Computed values

Compound; Symmetry; Method; Remark; Result
β-(In0.125Ga0.875)2O3/β-Ga2O3 heterojunction, coherently strained to (010)-oriented β-Al0.75In0.25GaO3; -; a dielectric-dependent hybrid+SOC; this method failed a lab check: barrier for holes; hole barrier from β-(In0.125Ga0.875)2O3 into β-Ga2O3 -0.021 eV
I3Li6TaTe4; R3; r²SCAN; -; bulk elastic modulus 18 GPa